Simulation summary

| Compound | Space group | Method | Result |
|---|---|---|---|
| Al$_2$NP | P3m1 | r2SCAN meta-GGA | unit cell volume (4 atoms) 59.75 Å³ |
| Ba$_2$PdUO$_6$ | C2/m | r2SCAN+rVV10 | volume of the conventional unit cell 317.6 Å³; number of formula units Z 2 |
| Ti6Ga2C | P4/mmm | HISS | unit cell volume 133.9 Å³; number of formula units Z 1 |
| Cs$_2$MgTiBr$_6$ | P$\bar{3}$m1 | PET-OMat-S (machine-learned potential) | volume of the unit cell (10 atoms) 349.0 Å³ |